Simulation summary

Crystal; Symmetry; Case; Method; Remark; Result
Ba2Ca2BiSbN; I4mm; -; r2SCAN+rVV10; -; formation energy -1.2 eV per atom
Rb2AgYCl6; P21/c; -; r2SCAN+rVV10; -; "density of states effective mass for electrons 1.3 m₀; electron effective density of states (Nc) at room temperature 3.7e+19 per cm³; energy offset of the second conduction band from the first 0.00 eV; hole eff. mass 1.9 m₀; hole DOS effective mass 7.4 m₀; effective density of states in the valence band at room temperature 5.1e+20 per cm³"
(10-11) SnGa2Au2 surface; No. 194; Ga-terminated, with GaSn beneath; DFT (r2SCAN); -; surface energy γ 0.8 J/m2
SnHf2Se6; -; neutral Se vacancy defect (v_Se) in a sheet, cell size N_atoms = 36; DFT (r2SCAN); -; electron affinity 5.3 eV
Rb2Li2SeS; P4mm; -; hybrid DFT (HSE06); -; "theoretical direct band gap 3.69 eV; theoretical energy gap including spin-orbit interaction 3.54 eV"
Ga2Fe5Si; No. 139; -; DFT (r2SCAN); -; K0 155 GPa
NiZn7Hg8O16; No. 12; -; r2SCANh; -; "ρ 9.26 g/cc; E_compound − E_competing phases 62 meV per atom"
Sn6AsSe3S2; No. 12; -; r2SCAN+rVV10; -; "interband contribution to ε2 at 3 eV 18; interband contribution to ε2 at 5 eV 4.9"
VZrF6; No. 225; -; r2SCAN+U; -; "energy above the hull (EAH) 2 meV per atom; ρ 3.13 g/cc"
Cu17Pu2; No. 166; -; DFT (r2SCAN); the magnetic order is undecided; "highest magnetic moment on any atom 4.97 μ_B; saturation magnetization 0.51 T; absolute value of the spin polarization at EF 52 %"
Rh3Ti2Ca; No. 123; -; isotropic Eliashberg theory in r2SCAN; -; r2SCAN-based isotropic Migdal–Eliashberg critical temperature corrected for spin-orbit interaction where applicable 0.0 K
Bi2TeO6; No. 14; Sn-for-Bi substitution (Sn_Bi); r2SCAN with HSE06 band edges; -; "zero-phonon transition energy for electron capture by the q = 0 defect 2.51 eV; reorganisation energy λ for electron capture by a centre of charge 0 1.16 eV; average vibrational quantum for electron capture by a centre of charge 0 49 meV; Huang–Rhys factor (lower bound) for electron capture in the 0 charge state 23.8; classical barrier for nonradiative electron capture in the 0 charge state 0.39 eV; free-to-bound emission peak (radiative electron capture, initial q = 0) 1.35 eV"
Ba8Ge2Si; C2/m; -; DFT (r2SCAN); -; "closest Ba–Ge contact distance 3.33 Å; closest Ba–Si contact distance 3.40 Å"
W3CrS8; No. 187; temp. 600 K; r2SCAN+rVV10; -; "3rd-order/2nd-order force ratio in percent for thermal displacements with classical statistics 17; 100 × τ_4ph⁻¹/τ_total⁻¹ for heat-carrying modes 9; Wigner coherence term as a percentage of total κL 0.00"
Sn3S2Se4; No. 156; -; r2SCAN-L; -; theoretical band gap 0.9 eV
(10-11) SnHgBa surface; No. 194; Ba-terminated, with Hg beneath; DFT (r2SCAN); -; vacuum work function 2.5 eV
SnSr4Te5; No. 79; -; hybrid DFT (HSE06); -; "theoretical direct band gap 2.22 eV; theoretical energy gap including spin-orbit interaction 2.10 eV; theoretical lowest direct energy gap with spin–orbit effects 2.15 eV"
KRh4As12; Im-3; -; r2SCAN+rVV10; -; K0 126 GPa
Be12Cr; No. 139; -; DFT (r2SCAN); -; "volume-normalised absorption cross-section of a small spherical particle in water over 400–700 nm 13 μm²/μm³; volume-normalised absorption cross-section of a small spherical particle in water over 700–1350 nm 5.5 μm²/μm³"
(10-14) AlFeLa2O6 surface; No. 148; terminated by 2 O, with La2FeAlO2 beneath, from the bulk band edges; hybrid DFT (HSE06); -; surface IP 7.0 eV
melt-quenched amorphous Si13Se87; -; -; r2SCAN+rVV10; "a learned potential made the glass; this method failed its lab check; its conductivities tend to be low"; "kAF (T = 100 K) 0.114 W/m-K; kAF (T = 150 K) 0.120 W/m-K; kAF (T = 200 K) 0.123 W/m-K; kAF (T = 250 K) 0.124 W/m-K; kAF (T = 400 K) 0.126 W/m-K; kAF (T = 500 K) 0.127 W/m-K"
ZnFe4Sc; No. 216; -; r2SCAN+SOC; -; "scandium orbital moment m_orb for S ∥ a -0.004 μ_B; iron orbital moment m_orb for S ∥ a 0.036 μ_B"
ZrAsP; No. 129; -; DFT (r2SCAN); -; mean ε2 over 800–2500 nm (interband only, no Drude term) 16
CrRuIr2; P4/mmm; on the lattice of NbRuIr2; SCAN; doubtful; "density of states N(E) averaged over approximately EF ± 0.2 eV 0.833 states/eV per atom; ⟨vF⟩ 4.735 10⁵ m/s; DOS spin polarization near EF 16.06 %; maximum local spin moment 2.566 μ_B"